First-principles data

We ran r²SCAN on TiGe2O6 (C2/c) and found that its average Bader charge of Ti is 2.39 e, its average Bader charge of Ge is 2.55 e and its average Bader charge of O is -1.25 e.
We ran r²SCAN on FeNi2GaN (P4/mmm) and found that its reflectance dip wavelength is 550 nm and its reflectance at the dip is 39 %.
When Zr2CuGa3 intermetallic (P63/mmc) is calculated with r²SCAN, the orbital-resolved DOS at EF for Zr 4d (eV⁻¹ per Zr atom) is 1.03, the orbital-resolved DOS at EF for Cu 3d (eV⁻¹ per Cu atom) is 0.14, the orbital-resolved DOS at EF for Ga 4s (eV⁻¹ per Ga atom) is 0.019 and the orbital-resolved DOS at EF for Ga 4p (eV⁻¹ per Ga atom) is 0.16.
We ran r²SCAN+rVV10 on RbTlNpBr6 (P-31c) and found that its volume per atom is 39 Å^3/atom.
When Si on V's site in Mg3V2O8 (R-3m) is calculated with r²SCAN with HSE06 band edges (remark: further charges may be stable), the E(0/−1) - E_VBM is 1.38 eV and the E_CBM - E(0/−1) is 3.60 eV.
When Bi2(SeO3)3 (P21/c) is calculated with r²SCAN shifted to the HSE06 gap, the long-wavelength limit of the optical refractive index n∞ is 2.04, the electronic contribution to the dielectric constant is 4.18, the real refractive index (589 nm) is 2.10, the Δn (long-wavelength limit) is 0.027, the Δn at 589 nm is 0.031 and the νd is 27.
Measurements on Bi12SiO20 (I23) find a band gap of 3.25 eV (sillenite, single crystal). We ran PBEsol on sillenite Bi12SiO20 and found that its computed VBM–CBM gap is 2.4 eV.
When the (3 1 0) surface plane of HfZr2Si (hafnium zirconium silicide) (P42/n) is calculated with r²SCAN, the specific surface energy is 2.0 J/m^2.
When ScCo3B2 (scandium cobalt boride) (P6/mmm) (+3% uniaxial strain along [11-20]) is calculated with MACE-MPA-0 (machine-learned potential), the lowest zone-centre optic mode frequency (negative when imaginary) is 144.7 1/cm.
We ran PET-OMat-S (machine-learned potential) on Pt2SiGe2 (Cm) and found that its lowest zone-centre optic mode frequency (negative when imaginary) is 36.49 1/cm.
When Cs2Li2TiO4 (P-1) is calculated with r²SCAN, the splitting of the top two valence bands is 0.03 eV.
When the (1 0 2) surface plane of ordered Hg0.5Zn0.5BeTe2 (I-4) is calculated with r²SCAN+rVV10, the specific surface energy is 0.4 J/m^2.
When the (1 1 0) surface plane of K3BP2 (C2/c) (outermost layer P, subsurface K) is calculated with r²SCAN+rVV10, the outward relaxation of surface P atoms relative to the slab center is -0.24 angstrom.
When the (4 1 1) surface plane of Nb5Ga3 intermetallic (I4/mcm) is calculated with PBEsol, the specific surface energy is 2.4 J/m^2.
We ran PBEsol on CsKSe (cesium potassium selenide) (P4/nmm) (remark: without LO-TO splitting) and found that its top zone-centre optical mode is 147 1/cm.
When Zn6Ga8Al intermetallic (P-31m) is calculated with r²SCAN, the Vzz at the Zn nucleus is 2.76 ×10²¹ V/m², the asymmetry parameter of the electric field gradient at Zn is 0.30, the magnitude of the Zn quadrupole coupling constant is 8.13 MHz, the position of the highest-frequency peak in the zinc NQR spectrum is 2.40 MHz, the Vzz at the Al nucleus is 1.56 ×10²¹ V/m² and the asymmetry parameter of the electric field gradient at Al is 0.00.